DFT results

compound, space group, method, result
monoclinic AsCdO₅Tl, C2/c, r2SCAN, electron mass (at 2° from c) 0.25 m_e; electron mass (along b) 0.26 m_e; electron mass (at 2° from the normal to the bc plane) 0.30 m_e
orthorhombic Cl₈FeNa₅, Cmmm, r2SCAN+U+rVV10, electron mass (along b) 41 m_e
trigonal AtCrO₆Sr, P312, r2SCAN, electron mass (in the ab plane) 1.1 m_e; electron mass (along c) 5.8 m_e
trigonal Cl₆LiMgMo, P3̄1c, r2SCAN+U, electron mass (in the ab plane) 12 m_e; electron mass (along c) 9.2 m_e
monoclinic HO₆Ti₂V, P2₁/c, r2SCAN+U, electron mass (along b) 3.0 m_e; electron mass (at 2° from c) 11 m_e; electron mass (at 2° from the normal to the bc plane) 22 m_e
Cs2Zr(AsO4)2, P-3, r2SCAN, electron mass (in the ab plane) 0.64 m_e; electron mass (along c) 1.2 m_e
Rb3UNp2S6, C2/m, r2SCAN+rVV10, electron mass (along a) 0.28 m_e; electron mass (along b) 0.29 m_e; electron mass (normal to the ab plane) 0.75 m_e
monoclinic N₂S₂Sn, C2/m, r2SCAN+rVV10, electron mass (along a) 0.36 m_e; electron mass (along b) 0.43 m_e
monoclinic Ac₂CN₂Se₂, C2/m, r2SCAN, electron mass (along b) 1.0 m_e; electron mass (at 18° from the normal to the bc plane) 1.2 m_e; electron mass (at 18° from c) 2.2 m_e
triclinic BaO₁₈V₁₃, P1, r2SCAN+U, electron mass (at 10° from b) 7.6 m_e
rhombohedral Li₈NpTe₆, R3̄, r2SCAN+rVV10, electron mass (in the ab plane) 7.7 m_e; electron mass (along c) 8.2 m_e
monoclinic Bi₂Cs₃LaSe₆, C2/m, r2SCAN+rVV10, electron mass (at 6° from a) 0.43 m_e; electron mass (along b) 0.54 m_e; electron mass (at 6° from the normal to the ab plane) 3.5 m_e
monoclinic BBiF₁₀Sr, P2₁/c, r2SCAN, electron mass (at 13° from the normal to the bc plane) 2.0 m_e; electron mass (at 13° from c) 2.1 m_e; electron mass (along b) 2.2 m_e
orthorhombic K₂S₃Zr, Cmcm, r2SCAN+rVV10, electron mass (along c) 0.32 m_e; electron mass (along a) 1.9 m_e; electron mass (along b) 4.5 m_e
alpha-GaTe, -, r2SCAN+rVV10, electron mass (along b) 0.15 m_e; electron mass (along a) 0.32 m_e; electron mass (normal to the ab plane) 1.2 m_e
monoclinic BiDyK₂Se₄, P2/m, r2SCAN+rVV10, electron mass (along b) 0.20 m_e; electron mass (at 6° from a) 0.42 m_e; electron mass (at 6° from the normal to the ab plane) 1.8 m_e